{"compound": "Sc5TeSe4", "space_group": "Immm", "method": "r2SCAN meta-GGA", "bulk modulus [GPa]": 83}
{"compound": "tetragonal PdTiO₄", "space_group": "I4₁md, #109", "system": "vacant titanium site", "method": "r2SCAN with HSE06 band edges", "transition level above valence band (+1/0) [eV]": 1.08, "transition level below conduction band (+1/0) [eV]": 1.08, "transition level above valence band (0/-1) [eV]": 1.13, "transition level below conduction band (0/-1) [eV]": 1.03, "transition level above valence band (-3/-4) [eV]": 1.55, "transition level below conduction band (-3/-4) [eV]": 0.61}
{"compound": "trigonal RbCdInCl₆", "space_group": "P312, #149", "method": "DFT (PBEsol)", "volume [Å³ per atom]": 31.0}
{"compound": "monoclinic ordered CuInSe₀.₅S₁.₅", "space_group": "C2, #5", "system": "antisite copper on the indium sublattice", "method": "r2SCAN with HSE06 band edges", "unpaired electrons (charge +1)": 1, "unpaired electrons (charge 0)": 0.00, "unpaired electrons (charge -1)": 1, "unpaired electrons (charge -2)": 0.00}